Calculated properties

| Formula | Symmetry | System | Theory | Result |
|---|---|---|---|---|
| monoclinic NbCl5 | C2/m | neutral vacant Nb site | r2SCAN+rVV10 | total magnetic moment change ΔM upon vacancy formation 1 μ_B |
| vacancy-ordered double perovskite Rb2TeBr6 | Fm-3m | - | rVV10 | volume per atom 35 Å3/atom |
| cubic BaCaAuP | F-43m | - | WC | bulk modulus B 51 GPa |
| tetragonal Ca3Mn2Si3O12 | I41/a | - | r2SCAN+U shifted to the HSE06 gap | refractive index extrapolated to infinite wavelength 1.85; ion-clamped dielectric constant 3.40; 589 nm refractive index 1.89; zero-frequency electronic birefringence Δn(0) 0.010; optical anisotropy Δn (589 nm) 0.013; reciprocal dispersive power 21 |